At the r2SCAN meta-GGA level, Cu3Zn2Ga (P4/mmm) shows a current spin polarization P (majority minus minority) of 0.00 %, a lowest Drude plasma frequency in any crystal direction of 8.12 eV, a highest Drude plasma frequency along any direction of 8.79 eV, a bulk resistivity times mean free path, ρ0λ of 9.0 10⁻¹⁶ Ω m², a ρ0λ along the optimal transport axis of 8.5 10⁻¹⁶ Ω m² and a product of bulk resistivity and mean free path along the least favourable axis of 10.0 10⁻¹⁶ Ω m².

At the r2SCAN meta-GGA level, rhombohedral Ge3Te4 (R-3m) shows a current spin polarization P (majority minus minority) of 0.00 %, a lowest Drude plasma frequency in any crystal direction of 3.98 eV, a highest Drude plasma frequency along any direction of 4.45 eV, a bulk resistivity times mean free path, ρ0λ of 16.6 10⁻¹⁶ Ω m², a ρ0λ along the optimal transport axis of 16.4 10⁻¹⁶ Ω m² and a product of bulk resistivity and mean free path along the least favourable axis of 16.9 10⁻¹⁶ Ω m².

According to r2SCAN meta-GGA, Sc3S4 (I4/mmm) has a current spin polarization P (majority minus minority) of 0.00 %, a lowest Drude plasma frequency in any crystal direction of 3.10 eV, a highest Drude plasma frequency along any direction of 3.85 eV, a bulk resistivity times mean free path, ρ0λ of 23.3 10⁻¹⁶ Ω m², a ρ0λ along the optimal transport axis of 21.4 10⁻¹⁶ Ω m² and a product of bulk resistivity and mean free path along the least favourable axis of 28.5 10⁻¹⁶ Ω m².